When monoclinic Ge$_2$SiSr$_2$ [No. 12] is calculated with r²SCAN, the partial DOS of Sr 4d states at E$_F$ per eV and Sr atom is 0.23, the partial DOS of Ge 4s states at E$_F$ per eV and Ge atom is 0.027, the partial DOS of Ge 4p states at E$_F$ per eV and Ge atom is 0.27 and the partial DOS of Si 3p states at E$_F$ per eV and Si atom is 0.25.
When triclinic C$_{26}$H$_{22}$N$_6$S$_8$ [No. 2] is calculated with r2SCAN+rVV10, the partial DOS of C 2p states at E$_F$ per eV and C atom is 0.048, the partial DOS of H 1s states at E$_F$ per eV and H atom is 0.002, the partial DOS of N 2p states at E$_F$ per eV and N atom is 0.024 and the partial DOS of S 3p states at E$_F$ per eV and S atom is 0.18.
When tetragonal Ba$_2$MnPt$_3$Sb$_4$ [No. 115] is calculated with r2SCAN+rVV10, the partial DOS of Ba 5d states at E$_F$ per eV and Ba atom is 0.26, the partial DOS of Mn 3d states at E$_F$ per eV and Mn atom is 0.35, the partial DOS of Pt 5d states at E$_F$ per eV and Pt atom is 0.30, the partial DOS of Sb 5s states at E$_F$ per eV and Sb atom is 0.039 and the partial DOS of Sb 5p states at E$_F$ per eV and Sb atom is 0.36.
We ran r²SCAN on Y2Au3Ga [Pmm2] and found that its partial DOS of Y 4d states at E$_F$ per eV and Y atom is 0.68, its partial DOS of Au 5d states at E$_F$ per eV and Au atom is 0.060, its partial DOS of Ga 4s states at E$_F$ per eV and Ga atom is 0.044 and its partial DOS of Ga 4p states at E$_F$ per eV and Ga atom is 0.45.
We ran r2SCAN+rVV10 on trigonal S$_8$V$_5$ [No. 149] and found that its partial DOS of V 3d states at E$_F$ per eV and V atom is 0.46 and its partial DOS of S 3p states at E$_F$ per eV and S atom is 0.054.
We ran r²SCAN on cubic Fe$_4$HfSb [No. 216] and found that its partial DOS of Hf 5d states at E$_F$ per eV and Hf atom is 0.13, its partial DOS of Fe 3d states at E$_F$ per eV and Fe atom is 0.25, its partial DOS of Sb 5s states at E$_F$ per eV and Sb atom is 0.001 and its partial DOS of Sb 5p states at E$_F$ per eV and Sb atom is 0.019.
We ran r2SCAN+rVV10 on Ba7Ga4As9 [Pmmn] and found that its partial DOS of Ba 5d states at E$_F$ per eV and Ba atom is 0.005, its partial DOS of Ga 4s states at E$_F$ per eV and Ga atom is 0.002, its partial DOS of Ga 4p states at E$_F$ per eV and Ga atom is 0.013, its partial DOS of As 4s states at E$_F$ per eV and As atom is 0.003 and its partial DOS of As 4p states at E$_F$ per eV and As atom is 0.056.
We ran r²SCAN on tetragonal Ga$_4$GeRh$_5$ [No. 123] and found that its partial DOS of Rh 4d states at E$_F$ per eV and Rh atom is 0.47, its partial DOS of Ga 4s states at E$_F$ per eV and Ga atom is 0.050, its partial DOS of Ga 4p states at E$_F$ per eV and Ga atom is 0.14, its partial DOS of Ge 4s states at E$_F$ per eV and Ge atom is 0.076 and its partial DOS of Ge 4p states at E$_F$ per eV and Ge atom is 0.25.
When tetragonal AgAu$_2$Sc$_2$ [No. 127] is calculated with r²SCAN, the partial DOS of Sc 3d states at E$_F$ per eV and Sc atom is 0.85, the partial DOS of Ag 4d states at E$_F$ per eV and Ag atom is 0.040 and the partial DOS of Au 5d states at E$_F$ per eV and Au atom is 0.056.
We ran r²SCAN on PtCu3Zn4 [Pmma] and found that its partial DOS of Pt 5d states at E$_F$ per eV and Pt atom is 0.24, its partial DOS of Cu 3d states at E$_F$ per eV and Cu atom is 0.083 and its partial DOS of Zn 3d states at E$_F$ per eV and Zn atom is 0.008.
When orthorhombic Al$_{10}$Cr$_2$Mg [No. 63] is calculated with r²SCAN, the partial DOS of Cr 3d states at E$_F$ per eV and Cr atom is 0.82 and the partial DOS of Al 3p states at E$_F$ per eV and Al atom is 0.24.
When trigonal CaNi$_3$Sr [No. 156] is calculated with r2SCAN+rVV10, the partial DOS of Sr 4d states at E$_F$ per eV and Sr atom is 0.34, the partial DOS of Ca 3d states at E$_F$ per eV and Ca atom is 0.21 and the partial DOS of Ni 3d states at E$_F$ per eV and Ni atom is 0.72.
When tetragonal Rh$_2$Zr$_3$ [No. 123] is calculated with r²SCAN, the partial DOS of Zr 4d states at E$_F$ per eV and Zr atom is 0.77 and the partial DOS of Rh 4d states at E$_F$ per eV and Rh atom is 0.50.
When tetragonal Si$_2$Y$_2$Zr [No. 127] is calculated with r²SCAN, the partial DOS of Y 4d states at E$_F$ per eV and Y atom is 0.54, the partial DOS of Zr 4d states at E$_F$ per eV and Zr atom is 0.81 and the partial DOS of Si 3p states at E$_F$ per eV and Si atom is 0.14.
When Ba3Pd2As3 [Cmcm] is calculated with r2SCAN+rVV10, the partial DOS of Ba 5d states at E$_F$ per eV and Ba atom is 0.13, the partial DOS of Pd 4d states at E$_F$ per eV and Pd atom is 0.27, the partial DOS of As 4s states at E$_F$ per eV and As atom is 0.009 and the partial DOS of As 4p states at E$_F$ per eV and As atom is 0.37.
We ran r²SCAN on cubic BiPdRhSc [No. 216] and found that its partial DOS of Sc 3d states at E$_F$ per eV and Sc atom is 0.48, its partial DOS of Rh 4d states at E$_F$ per eV and Rh atom is 0.65, its partial DOS of Pd 4d states at E$_F$ per eV and Pd atom is 0.30, its partial DOS of Bi 6s states at E$_F$ per eV and Bi atom is 0.097 and its partial DOS of Bi 6p states at E$_F$ per eV and Bi atom is 0.47.
We ran r2SCAN+rVV10 on triclinic AgBr$_4$I$_2$ [No. 1] and found that its partial DOS of Ag 4d states at E$_F$ per eV and Ag atom is 0.29, its partial DOS of I 5p states at E$_F$ per eV and I atom is 0.37 and its partial DOS of Br 4p states at E$_F$ per eV and Br atom is 0.21.
We ran r²SCAN on tetragonal CaMg$_4$Y$_3$ [No. 123] and found that its partial DOS of Ca 3d states at E$_F$ per eV and Ca atom is 0.53 and its partial DOS of Y 4d states at E$_F$ per eV and Y atom is 1.17.
We ran r²SCAN on tetragonal Ge$_4$La$_2$Pt$_3$Rh [No. 115] and found that its partial DOS of La 5d states at E$_F$ per eV and La atom is 0.64, its partial DOS of La 4f states at E$_F$ per eV and La atom is 0.084, its partial DOS of Rh 4d states at E$_F$ per eV and Rh atom is 0.83, its partial DOS of Pt 5d states at E$_F$ per eV and Pt atom is 0.30, its partial DOS of Ge 4s states at E$_F$ per eV and Ge atom is 0.053 and its partial DOS of Ge 4p states at E$_F$ per eV and Ge atom is 0.34.
We ran r²SCAN on tetragonal Ge$_2$RhRuSr$_2$ [No. 115] and found that its partial DOS of Sr 4d states at E$_F$ per eV and Sr atom is 0.68, its partial DOS of Ru 4d states at E$_F$ per eV and Ru atom is 0.62, its partial DOS of Rh 4d states at E$_F$ per eV and Rh atom is 0.33, its partial DOS of Ge 4s states at E$_F$ per eV and Ge atom is 0.026 and its partial DOS of Ge 4p states at E$_F$ per eV and Ge atom is 0.31.
We ran r²SCAN on monoclinic Ga$_5$Mg$_5$Zn$_2$ [No. 12] and found that its partial DOS of Zn 3d states at E$_F$ per eV and Zn atom is 0.013, its partial DOS of Ga 4s states at E$_F$ per eV and Ga atom is 0.083 and its partial DOS of Ga 4p states at E$_F$ per eV and Ga atom is 0.51.
When HfGa [Cmcm] is calculated with r²SCAN, the partial DOS of Hf 5d states at E$_F$ per eV and Hf atom is 0.76, the partial DOS of Ga 4s states at E$_F$ per eV and Ga atom is 0.004 and the partial DOS of Ga 4p states at E$_F$ per eV and Ga atom is 0.12.
We ran r²SCAN on orthorhombic CaLaNi$_2$ [No. 38] and found that its partial DOS of Ca 3d states at E$_F$ per eV and Ca atom is 0.29, its partial DOS of La 5d states at E$_F$ per eV and La atom is 0.83, its partial DOS of La 4f states at E$_F$ per eV and La atom is 0.077 and its partial DOS of Ni 3d states at E$_F$ per eV and Ni atom is 0.45.
When tetragonal Ir$_3$Mg$_2$PtSi$_4$ [No. 115] is calculated with r²SCAN, the partial DOS of Pt 5d states at E$_F$ per eV and Pt atom is 0.18, the partial DOS of Ir 5d states at E$_F$ per eV and Ir atom is 0.38 and the partial DOS of Si 3p states at E$_F$ per eV and Si atom is 0.34.
When hexagonal BaGaSn [No. 187] is calculated with r²SCAN, the partial DOS of Ba 5d states at E$_F$ per eV and Ba atom is 0.65, the partial DOS of Ga 4s states at E$_F$ per eV and Ga atom is 0.058, the partial DOS of Ga 4p states at E$_F$ per eV and Ga atom is 0.34, the partial DOS of Sn 5s states at E$_F$ per eV and Sn atom is 0.040 and the partial DOS of Sn 5p states at E$_F$ per eV and Sn atom is 0.20.
We ran r²SCAN on tetragonal Al$_6$NbTi [No. 123] and found that its partial DOS of Ti 3d states at E$_F$ per eV and Ti atom is 0.84, its partial DOS of Nb 4d states at E$_F$ per eV and Nb atom is 0.66 and its partial DOS of Al 3p states at E$_F$ per eV and Al atom is 0.079.
We ran r2SCAN+rVV10 on orthorhombic As$_3$Ba$_3$Sn [No. 62] and found that its partial DOS of Ba 5d states at E$_F$ per eV and Ba atom is 0.039, its partial DOS of Sn 5s states at E$_F$ per eV and Sn atom is 0.081, its partial DOS of Sn 5p states at E$_F$ per eV and Sn atom is 0.072, its partial DOS of As 4s states at E$_F$ per eV and As atom is 0.008 and its partial DOS of As 4p states at E$_F$ per eV and As atom is 0.052.
When cubic CuGaRhZn [No. 216] is calculated with r²SCAN, the partial DOS of Rh 4d states at E$_F$ per eV and Rh atom is 0.64, the partial DOS of Cu 3d states at E$_F$ per eV and Cu atom is 0.12, the partial DOS of Zn 3d states at E$_F$ per eV and Zn atom is 0.012, the partial DOS of Ga 4s states at E$_F$ per eV and Ga atom is 0.060 and the partial DOS of Ga 4p states at E$_F$ per eV and Ga atom is 0.44.
We ran r²SCAN on tetragonal AsMgRh [No. 129] and found that its partial DOS of Rh 4d states at E$_F$ per eV and Rh atom is 0.80, its partial DOS of As 4s states at E$_F$ per eV and As atom is 0.028 and its partial DOS of As 4p states at E$_F$ per eV and As atom is 0.46.
When Au2Ga2Sn [P63/mmc] is calculated with r²SCAN, the partial DOS of Au 5d states at E$_F$ per eV and Au atom is 0.098, the partial DOS of Ga 4s states at E$_F$ per eV and Ga atom is 0.12, the partial DOS of Ga 4p states at E$_F$ per eV and Ga atom is 0.28, the partial DOS of Sn 5s states at E$_F$ per eV and Sn atom is 0.091 and the partial DOS of Sn 5p states at E$_F$ per eV and Sn atom is 0.33.
When orthorhombic MoSn$_3$Ti$_{12}$ [No. 47] is calculated with r²SCAN, the partial DOS of Ti 3d states at E$_F$ per eV and Ti atom is 0.79, the partial DOS of Mo 4d states at E$_F$ per eV and Mo atom is 0.46, the partial DOS of Sn 5s states at E$_F$ per eV and Sn atom is 0.012 and the partial DOS of Sn 5p states at E$_F$ per eV and Sn atom is 0.15.
We ran r²SCAN on tetragonal Ag$_3$NiY$_4$ [No. 123] and found that its partial DOS of Y 4d states at E$_F$ per eV and Y atom is 0.78, its partial DOS of Ni 3d states at E$_F$ per eV and Ni atom is 0.54 and its partial DOS of Ag 4d states at E$_F$ per eV and Ag atom is 0.063.